Simulation summary

BaH2I (space group Fmmm) by r2SCAN+rVV10 -> electron effective mass along the a axis 0.43 m₀, electron effective mass along b 0.43 m₀, m$_e$* along c 8.4 m₀
orthorhombic dysprosium tungsten boride DyWB$_4$ (space group Pbam, No. 55) by r2SCAN shifted to the HSE06 gap -> zero-frequency electronic refractive index 5.38, electronic part of the relative permittivity (ε$_{el}$) 28.9, 589 nm refractive index 3.80, zero-frequency electronic birefringence Δn(0) 0.466, optical anisotropy Δn (589 nm) 0.538, energy at which direct absorption first reaches 1 per micrometre 0.57 eV
triclinic niobium selenide Nb$_2$Se$_9$ (space group P$\bar{1}$, No. 2) by r2SCAN + SOC -> spin-orbit-induced spin splitting in the valence band 0.00 meV, valence-band spin-splitting coefficient α 0.00 eV Å, conduction-electron spin splitting 0.00 meV, linear spin-splitting coefficient of the conduction band 0.00 eV Å
MnCo5Ge3 (space group P63/mcm) by r²SCAN -> free-carrier plasma frequency 1.99 eV, v$_F$,rms 2.22 ×10⁵ m/s, product of resistivity and mean free path 30.4 ×10⁻¹⁶ Ω m², ω$_p$,min 1.67 eV, maximum Drude plasma frequency 2.52 eV, resistivity × MFP along the best axis 18.5 ×10⁻¹⁶ Ω m²
orthorhombic intermetallic Ag$_4$Au$_3$ (space group Immm, No. 71) by r²SCAN -> absorption cross section per unit volume of a small sphere in water from 400 to 700 nm 40 μm²/μm³, absorption cross section per unit volume of a small sphere in water from 700 to 1350 nm 0.83 μm²/μm³
NaAg2Cl3 (space group I4/mmm) by HSE06 -> Debye temperature (elastic) 188.9 K
hexagonal strontium silver phosphide SrAgP (space group P$\bar{6}$m2, No. 187) by r²SCAN -> ε″ (interband, 3 eV) 12, ε″ (interband, 5 eV) 7.7
monoclinic nickel gallium arsenide Ni$_2$GaAs (space group P2$_1$/c, No. 14) by r²SCAN -> shear modulus of elasticity 63 GPa, tensile modulus 165 GPa